DFT results

With hybrid DFT (HSE06), we obtain for Cd2SnPbP3Sb [No. 1] (remark: doubtful: it includes the strain energy of another functional's geometry) an energy of mixing from Cd2Sn2P3Sb and Cd2Pb2P3Sb in the C2 structure of 0.292 meV/atom.